Calculated properties

LiCuGa2S4 [I-4] by r2SCAN → distance to the convex hull 4 meV/atom, cohesive energy 3.82 eV atom⁻¹, crystal density 3.67 g/cm^3
yttrium platinum silicide YPtSi [Pnma, No. 62], (001)-oriented surface, PtSi termination above Y by r2SCAN → direction-averaged surface stress (tensile positive) 1.7 N/m
Zr-Nb-W compound Zr2Nb3W [R-3m, No. 166] by r2SCAN → electron occupation of the 4d subshell per zirconium atom 2.9, occupied Zr 4d band center relative to the Fermi level -1.11 eV, electron occupation of the 4d subshell per niobium atom 4.3, occupied Nb 4d band center relative to the Fermi level -1.55 eV, electron occupation of the 5d subshell per tungsten atom 5.0, occupied W 5d band center relative to the Fermi level -1.62 eV
Ti2Ni3Ir3 [Pmmm] by r2SCAN → mean Bader charge on titanium atoms 1.57 e, mean Bader charge on nickel atoms -0.14 e, mean Bader charge on iridium atoms -0.90 e